DFT results

Formula; Space group; Theory; Conventional cell volume (24 atoms) [Å³]
lanthanum tantalate; C2/m, #12; MACE-MPA-0 (machine-learned potential); 407.1